We ran PET-OMat-S (machine-learned potential) on Ir1 Ru2 in No. 139 and found that its volume of the unit cell (Z = 2) is 84.15 Å³ and its volume per atom is 14.02 Å³.

We ran PBE on Ag1 Na2 Sn1 in No. 194 and found that its conventional cell volume is 213.6 Å³ and its number of formula units Z is 2.

We ran PBEsol on Co3 Mn4 Ni1 in No. 229 and found that its unit cell volume is 180.9 Å³, its number of atoms in the cell is 16 and its volume per atom is 11.31 Å³.

We ran PBEsol on Al1 In1 Sb2 in No. 156 and found that its cell volume is 255.0 Å³ and its number of formula units Z is 2.